r²SCAN+U gives RhGaCoO4 (P4122, #91) (for T = 600 K) a frequency below which heat is carried (50%) of 65 cm-1 and a frequency below which heat is carried (90%) of 124 cm-1.

r2SCAN gives GaCr5Se8 (F-43m) (at 300 K) a frequency below which heat is carried (50%) of 45 cm-1 and a frequency below which heat is carried (90%) of 103 cm-1.

r²SCAN+rVV10 predicts that Sn2Bi2Te5 (P-3m1, #164) (for T = 300 K) has a frequency below which heat is carried (50%) of 32 cm-1 and a frequency below which heat is carried (90%) of 89 cm-1.

r2SCAN gives LaSnSbO6 (P312) (at 600 K) a frequency below which heat is carried (50%) of 70 cm-1 and a frequency below which heat is carried (90%) of 254 cm-1.